Calculated properties

| Crystal | Symmetry | Theory | Result |
|---|---|---|---|
| Cu<sub>3</sub>YAl<sub>2</sub>O<sub>6</sub> | C2/m, no. 12 | GGA-PBEsol | cell volume (Z = 2) 274.8 Å³; volume per atom 11.45 Å³ |
| W<sub>2</sub>TaN<sub>3</sub> | P-6m2, no. 187 | rSCAN | unit-cell volume (Z = 1) 62.42 Å³; volume per atom 10.40 Å³ |
| Ce<sub>4</sub>Ge<sub>5</sub>Si<sub>2</sub> | Cm, no. 8 | r²SCAN | unit cell volume (22 atoms) 506.4 Å³; volume per atom 23.02 Å³ |
| ScTaFe<sub>2</sub> | Fm-3m, no. 225 | GGA-PBEsol | cell volume 222.0 Å³; number of formula units Z 4 |
| RhCuAl<sub>2</sub> | P4mm, no. 99 | BLYP | cell volume 59.08 Å³; number of formula units Z 1 |
| Ta8Mn7In5 | Pmmm | r²SCAN | volume of the unit cell 341.4 Å³; number of atoms in the cell 20; volume per atom 17.07 Å³ |
| SrMg2FeH8 | P-3m1 | PET-OMat-S (machine-learned potential) | volume of the unit cell (12 atoms) 115.7 Å³ |
| GaBP<sub>2</sub> | R3m, no. 160 | revTPSS | volume of the unit cell (hexagonal axes) 378.2 Å³; number of atoms in the cell 24 |
| V<sub>2</sub>Mo<sub>2</sub>O<sub>11</sub> | Pnma, no. 62 | r2SCAN+U | unit cell volume 905.4 Å³; number of atoms in the cell 60 |
| Ti3WO8 | Immm | HSE12 | unit cell volume (24 atoms) 252.6 Å³ |
| anatase TiO<sub>2</sub> | I4<sub>1</sub>/amd, no. 141 | LDA | conventional cell volume (Z = 4) 132.6 Å³ |
| KRb5Au2Br4 | C2/m | GGA-PBEsol | conventional cell volume 948.4 Å³; number of atoms in the cell 24; volume per atom 39.52 Å³ |
| PbSi6 | R-3 | r²SCAN | volume of the unit cell (hexagonal axes) 934.1 Å³; number of atoms in the cell 42 |
| Zr<sub>3</sub>RhO | Cmcm, no. 63 | r2SCAN+rVV10 | unit-cell volume (20 atoms) 333.0 Å³ |
| LaPt<sub>2</sub>Ni | P4/mmm, no. 123 | r²SCAN | unit-cell volume 70.78 Å³; number of atoms in the cell 4 |
| In<sub>2</sub>GaCrBr<sub>6</sub> | R-3, no. 148 | r2SCAN+U+rVV10 | unit cell volume (hexagonal axes) 901.2 Å³; number of formula units Z 3 |